Computed values

| Crystal | Symmetry | Functional | Remark | Result |
|---|---|---|---|---|
| LiCa2ICl3F | P-1 | r2SCAN+rVV10 | - | unit cell volume 488.3 Å³; number of formula units Z 2 |
| Hf5Sn2Se12 | R-3m, No. 166 | r2SCAN+rVV10 | - | cell volume V (hexagonal axes, 57 atoms) 1512 Å³; volume per atom 26.53 Å³ |
| CdZnGeSe4 | I-4 | DFT (r2SCAN) | - | unit cell volume (Z = 2) 359.7 Å³; volume per atom 25.69 Å³ |
| Bi2SOTe | I-4m2, No. 119 | SevenNet-l3i5 (machine-learned potential) | - | unit cell volume 237.9 Å³; number of atoms in the cell 10 |
| KBe2BO3F2 | R32, No. 155 | rMS-RPBEl | doubtful: it relaxed to a cell whose proportions differ from the given one's by over 8% | volume of the unit cell (hexagonal axes, 27 atoms) 352.3 Å³ |
| Au2Ag6Sb | Immm, No. 71 | PET-OMAD-S (machine-learned potential) | - | unit cell volume (18 atoms) 316.9 Å³ |
| LaTaO4 | I41/a | hybrid DFT (HSE06) | - | unit cell volume (24 atoms) 338.5 Å³; volume per atom 14.10 Å³ |
| In4AsSb3 | I-42m, No. 121 | DFT (r2SCAN) | - | unit cell volume 535.2 Å³; number of formula units Z 2 |